DFT results

tetragonal CoKO2 [I-4, tetragonal] was studied in r2SCAN+U, where its formation energy equals -1.41 eV/atom.
Within r2SCAN+rVV10, trigonal ScAu3Cl6 [P-31c, trigonal] is found to have a formation energy of -1.15 eV/atom.
Co9H [C2/m] was studied in r2SCAN, where its formation energy equals 0.04 eV/atom.
wurtz-stannite CdLi2GeS4 was studied in PBE, where its formation energy equals -0.87 eV/atom.
Within r2SCAN, cubic ReNbTi2 [F-43m, cubic] is found to have a formation energy of -0.24 eV/atom.
Within r2SCAN+U, orthorhombic MnAgF3 [Pnma, orthorhombic] is found to have a formation energy of -2.25 eV/atom.
Li2Mn4CdAs4 [Pmm2] was studied in r2SCAN, where its formation energy equals -0.54 eV/atom.
Within r2SCAN, tetragonal Pb5Ca2Sb [P4/mmm, tetragonal] is found to have a formation energy of -0.41 eV/atom.
Within LDA, rhombohedral ScZr2B6 [R-3m, rhombohedral] is found to have a formation energy of -1.05 eV/atom.
Within MACE-MPA-0 (machine-learned potential), orthorhombic Hg2SSe [Pmn21, orthorhombic] is found to have a formation energy of -0.17 eV/atom.
tetragonal TaHfC2 [P4/mmm, tetragonal] was studied in r2SCAN, where its formation energy equals -0.95 eV/atom.
Within PBEsol, orthorhombic AlGaN2 [Pmc21, orthorhombic] is found to have a formation energy of -1.05 eV/atom.
Within r2SCAN, cubic chromium nitride (CrN) [Pm-3n, cubic] is found to have a formation energy of -0.47 eV/atom. As measured, CrN (fcc metal lattice, Fm-3m) has a formation enthalpy of -123 kJ/mol (298 K).
tetragonal Nb2La4N7 [P4/mmm, tetragonal] was studied in r2SCAN, where its formation energy equals -1.52 eV/atom.
monoclinic Sn2FeNaO6 [Pm, monoclinic] was studied in r2SCAN+U, where its formation energy equals -1.86 eV/atom.
rhombohedral Mg2TlSbTe4 [R-3m, rhombohedral] was studied in r2SCAN+rVV10, where its formation energy equals -0.57 eV/atom.